Simulation summary

We ran r2SCAN on the (111) surface plane of G-phase Nb6Co16Ge7 (slab: large) and found that its r2SCAN Ead(OH) is -2.097 eV.